First-principles data

According to a calculation of effective masses (r²SCAN on HSE06's structure, without spin-orbit coupling), ilmenite-type magnesium metastannate (R-3, rhombohedral) has a mh* along the lightest direction of 2.36 m₀, a highest hole effective mass in any crystal direction of 3.39 m₀, a VB1–VB2 splitting at the VBM of 0.17 eV, a smallest vertical gap to the next band up among states near the conduction band edge of 3.25 eV and a smallest separation ΔE_min to the next band for near-edge hole states of 0.00 eV.
At the a calculation of effective masses (r²SCAN on HSE06's structure, without spin-orbit coupling) level, Ag2GeS3 (Cmc21) shows a mh* along the lightest direction of 0.67 m₀, a highest hole effective mass in any crystal direction of 2.07 m₀, a VB1–VB2 splitting at the VBM of 0.37 eV, a smallest vertical gap to the next band up among states near the conduction band edge of 1.05 eV, a smallest separation ΔE_min to the next band for near-edge hole states of 0.13 eV and a highest conduction- or valence-band effective mass m* in any direction with the r2SCAN functional of 2.07 m₀.
According to a calculation of effective masses (r²SCAN on HSE06's structure, without spin-orbit coupling), magnesium indium selenide (MgIn2Se4) (R-3m, rhombohedral) has a mh* along the lightest direction of 1.68 m₀, a VB1–VB2 splitting at the VBM of 0.29 eV, a smallest vertical gap to the next band up among states near the conduction band edge of 0.69 eV, a smallest separation ΔE_min to the next band for near-edge hole states of 0.00 eV and a r2SCAN mean effective mass m* of the heavier carrier type of 2.52 m₀.
According to r²SCAN+D4, alpha-hafnium nitride bromide has a mh* along the lightest direction of 0.36 m₀, a VB1–VB2 splitting at the VBM of 0.65 eV, an in-plane electron effective mass anisotropy ratio (max/min) of 1.2 and a lightest in-plane electron effective mass of 0.32 m₀.
At the a calculation of effective masses (r²SCAN on HSE06's structure, without spin-orbit coupling) level, CuGe2N3 (Cmc21, orthorhombic) shows a mh* along the lightest direction of 4.53 m₀, a highest hole effective mass in any crystal direction of 12.02 m₀, a VB1–VB2 splitting at the VBM of 0.17 eV, a smallest r²SCAN direct gap between the first and second conduction bands near the band edge of 2.33 eV and a smallest separation ΔE_min to the next band for near-edge hole states of 0.01 eV.
According to a calculation of effective masses (r²SCAN on HSE06's structure, without spin-orbit coupling), TlSbO3 (R-3) has a mh* along the lightest direction of 0.48 m₀, a highest hole effective mass in any crystal direction of 2.66 m₀, a VB1–VB2 splitting at the VBM of 1.16 eV, a smallest vertical gap to the next band up among states near the conduction band edge of 2.32 eV and a smallest separation ΔE_min to the next band for near-edge hole states of 0.99 eV.
At the a calculation of effective masses (r²SCAN on HSE06+D3's structure, without spin-orbit coupling) level, Sr2H2S3 (P-3m1) shows a mh* along the lightest direction of 1.11 m₀, a highest hole effective mass in any crystal direction of 2.34 m₀, a VB1–VB2 splitting at the VBM of 0.00 eV, a smallest vertical gap to the next band up among states near the conduction band edge of 2.15 eV and a smallest separation ΔE_min to the next band for near-edge hole states of 0.00 eV.
At the a calculation of effective masses (r²SCAN on HSE06's structure, without spin-orbit coupling) level, YHfTaO6 (P21/c) shows a mh* along the lightest direction of 3.50 m₀, a highest hole effective mass in any crystal direction of 14.38 m₀, a VB1–VB2 splitting at the VBM of 0.03 eV, a smallest vertical gap to the next band up among states near the conduction band edge of 0.00 eV, a smallest separation ΔE_min to the next band for near-edge hole states of 0.00 eV and an absolute CBM offset between spin channels of 0.00 eV.
According to a calculation of effective masses (r²SCAN on HSE06's structure, without spin-orbit coupling), AgTaO3 (P4/mbm) has a mh* along the lightest direction of 1.10 m₀, a highest hole effective mass in any crystal direction of 1.68 m₀, a VB1–VB2 splitting at the VBM of 0.00 eV, a smallest vertical gap to the next band up among states near the conduction band edge of 0.00 eV and a smallest separation ΔE_min to the next band for near-edge hole states of 0.00 eV.
At the a calculation of effective masses (r²SCAN on HSE06's structure, without spin-orbit coupling) level, ZnGa2SiN4 (I-42m, tetragonal) shows a mh* along the lightest direction of 1.46 m₀, a highest hole effective mass in any crystal direction of 1.88 m₀, a VB1–VB2 splitting at the VBM of 0.99 eV, a smallest vertical gap to the next band up among states near the conduction band edge of 0.85 eV and a smallest separation ΔE_min to the next band for near-edge hole states of 0.10 eV.